Computed values

We ran r2SCAN on CaIn2P2 [P63/mmc] and found that its isochoric heat capacity C_V at T = 50 K is 35.5 J/(mol K), its isochoric heat capacity C_V at T = 100 K is 74.0 J/(mol K), its isochoric heat capacity C_V at T = 200 K is 106.5 J/(mol K), its isochoric heat capacity C_V at T = 298 K is 115.5 J/(mol K), its isochoric heat capacity C_V at T = 600 K is 122.5 J/(mol K) and its isochoric heat capacity C_V at T = 1000 K is 124.0 J/(mol K).

When rhodium tetrafluoride (RhF4) [P2_1/c, monoclinic] is calculated with r2SCAN+rVV10, the isochoric heat capacity C_V at T = 50 K is 18.5 J/(mol K), the isochoric heat capacity C_V at T = 100 K is 46.5 J/(mol K), the isochoric heat capacity C_V at T = 200 K is 81.0 J/(mol K), the isochoric heat capacity C_V at T = 298 K is 99.0 J/(mol K), the isochoric heat capacity C_V at T = 600 K is 117.0 J/(mol K) and the isochoric heat capacity C_V at T = 1000 K is 121.5 J/(mol K).

We ran r2SCAN on LaY7O12 [I2_12_12_1, orthorhombic] and found that its isochoric heat capacity C_V at T = 50 K is 50 J/(mol K), its isochoric heat capacity C_V at T = 100 K is 164 J/(mol K), its isochoric heat capacity C_V at T = 200 K is 332 J/(mol K), its isochoric heat capacity C_V at T = 298 K is 406 J/(mol K), its isochoric heat capacity C_V at T = 600 K is 472 J/(mol K) and its isochoric heat capacity C_V at T = 1000 K is 490 J/(mol K).

We ran r2SCAN on AgCuPtO4 [C2/m] and found that its isochoric heat capacity C_V at T = 50 K is 26.6 J/(mol K), its isochoric heat capacity C_V at T = 100 K is 58.8 J/(mol K), its isochoric heat capacity C_V at T = 200 K is 107.8 J/(mol K), its isochoric heat capacity C_V at T = 298 K is 135.8 J/(mol K), its isochoric heat capacity C_V at T = 600 K is 163.1 J/(mol K) and its isochoric heat capacity C_V at T = 1000 K is 170.1 J/(mol K).

When Gd4Ga2O9 [P21/c] is calculated with r2SCAN, the isochoric heat capacity C_V at T = 50 K is 58 J/(mol K), the isochoric heat capacity C_V at T = 100 K is 142 J/(mol K), the isochoric heat capacity C_V at T = 200 K is 248 J/(mol K), the isochoric heat capacity C_V at T = 298 K is 300 J/(mol K), the isochoric heat capacity C_V at T = 600 K is 351 J/(mol K) and the isochoric heat capacity C_V at T = 1000 K is 366 J/(mol K).

When Y3Cu3Sb4 [I-43d, cubic] is calculated with r2SCAN, the isochoric heat capacity C_V at T = 50 K is 93 J/(mol K), the isochoric heat capacity C_V at T = 100 K is 184 J/(mol K), the isochoric heat capacity C_V at T = 200 K is 230 J/(mol K), the isochoric heat capacity C_V at T = 298 K is 240 J/(mol K), the isochoric heat capacity C_V at T = 600 K is 247 J/(mol K) and the isochoric heat capacity C_V at T = 1000 K is 249 J/(mol K).

We ran r2SCAN on B33 nitinol (TiNi) and found that its isochoric heat capacity C_V at T = 50 K is 8.8 J/(mol K), its isochoric heat capacity C_V at T = 100 K is 27.2 J/(mol K), its isochoric heat capacity C_V at T = 200 K is 42.0 J/(mol K), its isochoric heat capacity C_V at T = 298 K is 46.0 J/(mol K), its isochoric heat capacity C_V at T = 600 K is 49.0 J/(mol K) and its isochoric heat capacity C_V at T = 1000 K is 49.6 J/(mol K). Measurements on TiNi (phase not stated) find a heat capacity of 46.75 J/(mol K) (298 K).

We ran r2SCAN+rVV10 on Cs2Ni3S4 [P6_3/mmc, hexagonal] and found that its isochoric heat capacity C_V at T = 50 K is 66.6 J/(mol K), its isochoric heat capacity C_V at T = 100 K is 122.4 J/(mol K), its isochoric heat capacity C_V at T = 200 K is 182.7 J/(mol K), its isochoric heat capacity C_V at T = 298 K is 203.4 J/(mol K), its isochoric heat capacity C_V at T = 600 K is 218.7 J/(mol K) and its isochoric heat capacity C_V at T = 1000 K is 222.3 J/(mol K).